tetragonal ThHfCl8 [I-4m2], (110) biaxial strain, ε = +1.5% by PBEsol (remark: without LO-TO splitting) => top optical phonon 342 cm-1